{"formula": "CaO7P2V", "sg": "P-1, No. 2", "xc": "r²SCAN+U", "elastic modulus c45 [GPa]": -4.5, "elastic modulus c46 [GPa]": 7.1, "elastic modulus c56 [GPa]": -1.2}
{"formula": "FeB-type YPt", "sg": "Pnma", "xc": "r2SCAN", "elastic modulus c44 [GPa]": 47.3, "elastic modulus c55 [GPa]": 34.3, "elastic modulus c66 [GPa]": 45.8}
{"formula": "Ba2MoO4", "sg": "Immm", "xc": "r²SCAN+U", "elastic modulus c44 [GPa]": 47.9, "elastic modulus c55 [GPa]": 41.6, "elastic modulus c66 [GPa]": 65.4}
{"formula": "Co2Hf2InIr2Zn", "sg": "P-4m2, No. 115", "xc": "r2SCAN", "elastic modulus c11 [GPa]": 299, "elastic modulus c12 [GPa]": 94.9, "elastic modulus c13 [GPa]": 154, "elastic modulus c33 [GPa]": 244, "elastic modulus c44 [GPa]": 107, "elastic modulus c66 [GPa]": 44.2}
{"formula": "Ga8Ho3Ir3", "sg": "Immm, No. 71", "xc": "r2SCAN", "elastic modulus c11 [GPa]": 201, "elastic modulus c12 [GPa]": 74.1, "elastic modulus c13 [GPa]": 75.0, "elastic modulus c22 [GPa]": 167, "elastic modulus c23 [GPa]": 79.4, "elastic modulus c33 [GPa]": 192}
{"formula": "MoAs2O7", "sg": "P21/c", "xc": "r²SCAN+U+rVV10", "elastic modulus c11 [GPa]": 43.5, "elastic modulus c12 [GPa]": 8.0, "elastic modulus c13 [GPa]": 26.3, "elastic modulus c22 [GPa]": 91.6, "elastic modulus c23 [GPa]": 12.8, "elastic modulus c33 [GPa]": 56.3}
{"formula": "Ag5Ga", "sg": "C2/m", "xc": "r2SCAN", "elastic modulus c11 [GPa]": 136, "elastic modulus c12 [GPa]": 93.1, "elastic modulus c13 [GPa]": 74.7, "elastic modulus c22 [GPa]": 114, "elastic modulus c23 [GPa]": 95.6, "elastic modulus c33 [GPa]": 129}
{"formula": "N2NiTi4", "sg": "Cmcm, No. 63", "xc": "r2SCAN", "elastic modulus c44 [GPa]": 116, "elastic modulus c55 [GPa]": 138, "elastic modulus c66 [GPa]": 151}
{"formula": "CdC2O4·3H2O", "sg": "P-1, No. 2", "xc": "r²SCAN+rVV10", "elastic modulus c44 [GPa]": 13.1, "elastic modulus c55 [GPa]": 16.9, "elastic modulus c66 [GPa]": 10.7, "elastic modulus c14 [GPa]": -5.4, "elastic modulus c15 [GPa]": 1.8, "elastic modulus c16 [GPa]": -2.3}
{"formula": "La2P4Pd3", "sg": "P-4m2, No. 115", "xc": "r2SCAN", "elastic modulus c11 [GPa]": 186, "elastic modulus c12 [GPa]": 75.5, "elastic modulus c13 [GPa]": 87.1, "elastic modulus c33 [GPa]": 183, "elastic modulus c44 [GPa]": 69.2, "elastic modulus c66 [GPa]": 50.6}
{"formula": "La2Pt3AgGa4", "sg": "P-4m2", "xc": "r2SCAN", "elastic modulus c11 [GPa]": 160, "elastic modulus c12 [GPa]": 78.5, "elastic modulus c13 [GPa]": 110, "elastic modulus c33 [GPa]": 144, "elastic modulus c44 [GPa]": 38.5, "elastic modulus c66 [GPa]": 9.5}
{"formula": "NiWO4 (nickel tungsten oxide)", "sg": "P21/c, No. 14", "xc": "r²SCAN+U", "elastic modulus c46 [GPa]": -54.8}
{"formula": "CoF5Y", "sg": "C2/c, No. 15", "xc": "r²SCAN+U", "elastic modulus c11 [GPa]": 210, "elastic modulus c12 [GPa]": 40.8, "elastic modulus c13 [GPa]": 69.1, "elastic modulus c22 [GPa]": 150, "elastic modulus c23 [GPa]": 76.2, "elastic modulus c33 [GPa]": 138}
{"formula": "Ba2LaMnSe5", "sg": "Cmc21, No. 36", "xc": "r²SCAN+rVV10", "elastic modulus c11 [GPa]": 82.0, "elastic modulus c12 [GPa]": 32.0, "elastic modulus c13 [GPa]": 32.3, "elastic modulus c22 [GPa]": 46.4, "elastic modulus c23 [GPa]": 31.3, "elastic modulus c33 [GPa]": 49.6}
{"formula": "BaGeB2S6", "sg": "P1", "xc": "r2SCAN", "elastic modulus c45 [GPa]": 6.2, "elastic modulus c46 [GPa]": 7.5, "elastic modulus c56 [GPa]": 1.9}
{"formula": "high-temperature lanthanum orthoborate", "xc": "r2SCAN", "elastic modulus c46 [GPa]": 9.1}
{"formula": "Al3Co", "sg": "Cmcm, No. 63", "xc": "r2SCAN", "elastic modulus c44 [GPa]": 90.8, "elastic modulus c55 [GPa]": 110, "elastic modulus c66 [GPa]": 98.8}
{"formula": "Co2Sc2Si", "sg": "C2/c, No. 15", "xc": "r2SCAN", "elastic modulus c46 [GPa]": 6.6}
{"formula": "C9H14AgN5S3", "sg": "P63/m, No. 176", "xc": "r²SCAN+rVV10", "elastic modulus c11 [GPa]": 37.6, "elastic modulus c12 [GPa]": 18.0, "elastic modulus c13 [GPa]": 15.3, "elastic modulus c33 [GPa]": 53.4, "elastic modulus c44 [GPa]": 8.7}
{"formula": "Au4Ba3Ca4", "sg": "Immm, No. 71", "xc": "r2SCAN", "elastic modulus c44 [GPa]": 6.9, "elastic modulus c55 [GPa]": 9.9, "elastic modulus c66 [GPa]": 17.0}
{"formula": "Y2PtSi", "sg": "Amm2", "xc": "r2SCAN", "elastic modulus c11 [GPa]": 148, "elastic modulus c12 [GPa]": 85.1, "elastic modulus c13 [GPa]": 72.1, "elastic modulus c22 [GPa]": 128, "elastic modulus c23 [GPa]": 69.5, "elastic modulus c33 [GPa]": 154}
{"formula": "Ni3B (trinickel boride)", "sg": "P21/m, No. 11", "xc": "r2SCAN", "elastic modulus c46 [GPa]": 8.1}
{"formula": "F8Li4Zr", "sg": "Pnma, No. 62", "xc": "r2SCAN", "elastic modulus c44 [GPa]": 39.2, "elastic modulus c55 [GPa]": 34.3, "elastic modulus c66 [GPa]": 45.1}
{"formula": "Ag3PSe4", "sg": "Pmn21, No. 31", "xc": "r2SCAN", "elastic modulus c11 [GPa]": 62.2, "elastic modulus c12 [GPa]": 37.8, "elastic modulus c13 [GPa]": 22.1, "elastic modulus c22 [GPa]": 72.7, "elastic modulus c23 [GPa]": 34.4, "elastic modulus c33 [GPa]": 58.8}